{"compound": "berndtite (SnS2)", "space_group": "P-3m1", "method": "r2SCAN+rVV10", "volume of the unit cell (Z = 1) [Å³]": 69.24}